Computed values

Zr3SnO8 (space group Immm) by r²SCAN → density 5.658 g/cm3, mean NN distance 2.084 Å, unit-cell edge length a 6.499 Å, cell length b 6.836 Å, unit cell dimension c 6.876 Å, Sn–neighbour distance averaged over the 6 closest atoms 2.080 Å